According to Meep, on r2SCAN with the gap of HSE06, Ba3GaS4Cl (Pnma) has a wire-grid extinction ratio at 193 nm of 36.7 dB and a wire-grid transmittance at 193 nm of 23 %.